crystal	space group	method	result
margarosanite (Ca2PbSi3O9)	-	Boltzmann equation in the hybrid HSE06	κ_C/(κ_P + κ_C) at 300 K (phonon BTE, HSE06) 22.67 %; ratio of largest to smallest principal lattice thermal conductivity at 300 K from the phonon Boltzmann equation at the HSE06 level 1.50; lattice thermal conductivity along the least conductive direction at 300 K (BTE, HSE06) 1.47 W/(m K); mean phonon Γ/ω (HSE06, 300 K) 2.6 %; orientationally averaged κ_ph at T = 300 K from the BTE with HSE06 force constants 1.72 W/(m K)
Cu2CdO4	I41/a	Boltzmann equation in the hybrid HSE06	κ_C/(κ_P + κ_C) at 300 K (phonon BTE, HSE06) 5.44 %; ratio of largest to smallest principal lattice thermal conductivity at 300 K from the phonon Boltzmann equation at the HSE06 level 1.46; lattice thermal conductivity along the least conductive direction at 300 K (BTE, HSE06) 6.14 W/(m K); average phonon broadening relative to mode frequency at 300 K from the BTE with the HSE06 hybrid functional 1.58 %; HSE06 lattice thermal conductivity κ_lat at 300 K, averaged over x, y and z 7.07 W/(m K)